BaSr12Ca5 (space group C2/m, No. 12) by r²SCAN => cell volume V (Z = 2) 1923 Å³
BiSc6S3 (space group P21/m) by r²SCAN => volume of the unit cell 418.8 Å³, number of atoms in the cell 20, volume per atom 20.94 Å³